First-principles data

Al$_5$CuCo (space group Cm) by r²SCAN → volume of the conventional unit cell (14 atoms) 194.9 Å³
ScV$_2$MoC$_3$H (space group R3m) by r²SCAN → volume of the conventional unit cell (hexagonal axes, Z = 3) 232.1 Å³, volume per atom 9.670 Å³
Pu$_3$TlK$_4$Se$_8$ (space group R$\bar{3}$m) by r²SCAN+rVV10 → volume of the conventional unit cell (hexagonal axes) 1437 Å³, number of atoms in the cell 48
BaFeCoP2 (space group C2) by SevenNet-l3i5 (machine-learned potential) → volume of the conventional unit cell (Z = 6) 541.0 Å³
Tl$_3$SbSe$_3$ (space group P2$_1$3) by r²SCAN+rVV10 → volume of the conventional unit cell 843.9 Å³, number of atoms in the cell 28
Sr2ZrTiO6 (space group P4mm) by PBEsol → volume of the conventional unit cell (10 atoms) 131.0 Å³
Zn$_5$MgS$_3$Se$_3$ (space group P3m1) by PBE → volume of the conventional unit cell (12 atoms) 267.3 Å³
ordered In$_{0.25}$Ga$_{0.75}$Se (space group Cm) by PBE+D3(BJ) → volume of the conventional unit cell 411.4 Å³, number of atoms in the cell 16
VLiO$_2$F$_2$ (space group P2$_1$) by r²SCAN+U → volume of the conventional unit cell (Z = 2) 124.8 Å³
cadmium carbodiimide (CdCN$_2$) (space group R$\bar{3}$m) by r²SCAN → volume of the conventional unit cell (hexagonal axes, Z = 3) 159.7 Å³, volume per atom 13.31 Å³
Mg2Cd2S2TeSe (space group Pm) by PBEsol → volume of the conventional unit cell (16 atoms) 428.7 Å³
GaNiSc (space group Pnma) by r²SCAN → volume of the conventional unit cell (12 atoms) 186.5 Å³
PtNi$_3$ (space group P6$_3$/mmc) by r²SCAN → volume of the conventional unit cell (8 atoms) 95.54 Å³
Cs3TaSe2Po2 (space group Fmm2) by optB88-vdW → volume of the conventional unit cell 1495 Å³, number of formula units Z 4, volume per atom 46.72 Å³
CuNi$_3$ (space group R$\bar{3}$m) by HSE06 (remark: doubtful) → volume of the conventional unit cell (hexagonal axes, 12 atoms) 136.7 Å³
Ta$_6$O$_{13}$ (space group C2/m) by PBEsol → volume of the conventional unit cell 500.5 Å³, number of formula units Z 2
ZnRu$_4$Mn$_3$ (space group R$\bar{3}$m) by PBEsol → volume of the conventional unit cell (hexagonal axes) 306.7 Å³, number of formula units Z 3, volume per atom 12.78 Å³
GaPd$_2$Ca$_2$ (space group C2/c) by r²SCAN+D3(BJ) → volume of the conventional unit cell 417.1 Å³, number of formula units Z 4
Bi2Sb2Te3 (space group R-3m) by r²SCAN+rVV10 → volume of the conventional unit cell (hexagonal axes, Z = 3) 701.2 Å³
cubic perovskite lead metagermanate by PBEsol+D3 → volume of the conventional unit cell 56.28 Å³, number of atoms in the cell 5
ilmenite-type GeMnO$_3$ (space group R$\bar{3}$) by LDA (remark: not the ground state) → volume of the conventional unit cell (hexagonal axes, Z = 6) 306.4 Å³
ScHSe (space group P$\bar{6}$m2) by PBEsol → volume of the conventional unit cell (Z = 1) 40.11 Å³
Ti$_3$HfS$_8$ (space group Cmmm) by PBE → volume of the conventional unit cell 493.7 Å³, number of formula units Z 2
Os$_{10}$Ta$_3$Hf$_2$Sc$_5$ (space group Immm) by r²SCAN → volume of the conventional unit cell (Z = 2) 652.8 Å³
HgCuCsS$_2$ (space group P2/c) by r²SCAN+rVV10 → volume of the conventional unit cell (Z = 2) 265.1 Å³
CuNiSr$_2$P$_2$ (space group P$\bar{6}$m2) by r²SCAN → volume of the conventional unit cell (Z = 1) 121.5 Å³
Y$_2$CN$_2$O$_2$ (space group P$\bar{3}$m1) by TM → volume of the conventional unit cell 97.16 Å³, number of atoms in the cell 7, volume per atom 13.88 Å³
ordered Mg$_{0.5}$Zn$_{0.5}$Ni$_2$ (space group F$\bar{4}$3m) by r²SCAN → volume of the conventional unit cell (24 atoms) 293.3 Å³, volume per atom 12.22 Å³
ordered MoS$_{0.25}$Te$_{1.75}$ (space group P3m1) by rev-vdW-DF2 → volume of the conventional unit cell 291.4 Å³, number of atoms in the cell 12, volume per atom 24.28 Å³
IrPtGe2 (space group P21/m) by PET-MAD-S 1.6 (machine-learned potential) → volume of the conventional unit cell 129.3 Å³, number of formula units Z 2
Zn$_3$KSb$_2$As (space group P4/nmm) by r²SCAN+rVV10 → volume of the conventional unit cell (14 atoms) 349.6 Å³, volume per atom 24.97 Å³
GaPt$_2$YSi (space group P4/nmm) by PET-OMAD-S (machine-learned potential) → volume of the conventional unit cell 173.2 Å³, number of formula units Z 2, volume per atom 17.32 Å³